Simulation summary

[DFT-PBEsol] TiSnS4 [Imma]: unit-cell volume = 508.5 Å³, number of formula units Z = 4, volume per atom = 21.19 Å³
[HSE06+D3(BJ)] ordered As0.5P1.5Bi [Cm]: cell volume V = 283.9 Å³, number of atoms in the cell = 12
[rigid-ion Morse (force field)] NiO [R3m] (remark: doubtful: it relaxed to a cell whose proportions differ from the given one's by over 8%): volume of the unit cell (hexagonal axes, Z = 9) = 213.6 Å³
[r²SCAN+rVV10] lanthanum scandium gallium oxide (La2ScGaO6) [C2/m]: unit cell volume = 248.1 Å³, number of atoms in the cell = 20, volume per atom = 12.41 Å³
[r²SCAN+U] Cu5FeAlRh5O13 [P3m1]: unit-cell volume (25 atoms) = 284.0 Å³
[DFT-PBEsol] L21 Rh2NiSn: cell volume (Z = 4) = 229.1 Å³, volume per atom = 14.32 Å³
[DFT-PBE] Cd3As2 [I41/acd]: volume of the unit cell = 4299 Å³, number of formula units Z = 32, volume per atom = 26.87 Å³
[DFT-HSE06] bismuth hafnium tantalum oxide (BiHfTaO6) [Pna21]: unit-cell volume = 478.4 Å³, number of atoms in the cell = 36
[DFT-PBE] RuCoInAl [P4mm]: cell volume V = 57.61 Å³, number of formula units Z = 1
[AM05] cesium lithium cadmium telluride (CsLiCdTe2) [I-4m2]: unit cell volume = 338.6 Å³, number of formula units Z = 2
[HSE12s] Cs2Cu2CrTe4 [C2/m]: volume of the conventional unit cell (18 atoms) = 553.7 Å³
[DFT-r2SCAN] Ga3B2Bi5 [I-4m2]: volume of the unit cell (Z = 2) = 546.8 Å³
[r²SCAN+rVV10] PbTiO3 (lead titanate) [Amm2]: cell volume = 124.0 Å³, number of formula units Z = 2
[r²SCAN+rVV10] potassium cerium copper telluride (KCeCuTe3) [Cmcm]: volume of the conventional unit cell = 760.8 Å³, number of atoms in the cell = 24
[SevenNet-l3i5 (machine-learned potential)] Cd6Au intermetallic [R-3]: unit cell volume (hexagonal axes, 21 atoms) = 455.5 Å³
[DFT-r2SCAN] pyrite copper disulfide: volume of the conventional unit cell = 193.6 Å³, number of atoms in the cell = 12, volume per atom = 16.13 Å³